Calculated properties

At the CHGNet 0.3.0+D3(BJ) (machine-learned potential) level, a two-dimensional (2D) nanosheet of 4H-SnSe2 (1 layer) shows a cleavage energy of 0.4 J m⁻².
At the PBE+D3(BJ) level, a two-dimensional (2D) nanosheet of Ga1 In5 Se6 in No. 8 (1 layer) shows a cleavage energy of 0.3 J m⁻².
According to PBE+D3(BJ), a two-dimensional (2D) nanosheet of epsilon-GaSe (1 layer) has a cleavage energy of 0.3 J m⁻².
According to LDA, a sheet of 2H-WSSe in P63mc (3 layers) has a cleavage energy of 0.3 J m⁻².